{"formula": "MnMgLi2F6", "sg": "R3", "xc": "r2SCAN+U", "remark": "the magnetic order is undecided", "total magnetic moment per atom [μ_B/atom]": 0.5}
{"formula": "Y2LuC6", "sg": "I4/mmm", "xc": "PBE", "total magnetic moment per atom [μ_B/atom]": 0.0}
{"formula": "NiAs-type CuSn", "sg": "P63/mmc", "xc": "PBEsol", "total magnetic moment per atom [μ_B/atom]": 0.0}
{"formula": "Cs3TaSe6", "sg": "P1", "xc": "r2SCAN", "total magnetic moment per atom [μ_B/atom]": 0.0}
{"formula": "YLi3Br6", "sg": "C2/c", "xc": "r2SCAN+rVV10", "total magnetic moment per atom [μ_B/atom]": 0.0}
{"formula": "Hg2TeBr3", "sg": "C2/m", "xc": "r2SCAN+rVV10", "total magnetic moment per atom [μ_B/atom]": 0.0}
{"formula": "V2Hf", "sg": "I4_1/amd", "xc": "r2SCAN", "total magnetic moment per atom [μ_B/atom]": 0.0}
{"formula": "Mo6LaSe6S2", "sg": "R-3", "xc": "PBE", "total magnetic moment per atom [μ_B/atom]": 0.0}
{"formula": "CaPo", "sg": "Fm-3m", "xc": "HSEsol", "total magnetic moment per atom [μ_B/atom]": 0.0}
{"formula": "UB2O6", "sg": "P-3m1", "xc": "r2SCAN+rVV10", "total magnetic moment per atom [μ_B/atom]": 0.0}
{"formula": "LuCo2B2C", "sg": "I4/mmm", "xc": "r2SCAN", "total magnetic moment per atom [μ_B/atom]": 0.0}
{"formula": "Y2TlF7", "sg": "P2_1/m", "xc": "PBE", "total magnetic moment per atom [μ_B/atom]": 0.0}
{"formula": "Pd2BaGe2", "sg": "I4/mmm", "xc": "r2SCAN+rVV10", "total magnetic moment per atom [μ_B/atom]": 0.0}
{"formula": "Sc2ZrAs2", "sg": "P4/mbm", "xc": "r2SCAN", "remark": "the magnetic order is undecided", "total magnetic moment per atom [μ_B/atom]": 0.0}
{"formula": "cryolite-type LuNa3F6", "xc": "r2SCAN", "total magnetic moment per atom [μ_B/atom]": 0.0}
{"formula": "AlRe4Hf9", "sg": "P6_3/mmc", "xc": "r2SCAN", "total magnetic moment per atom [μ_B/atom]": 0.0}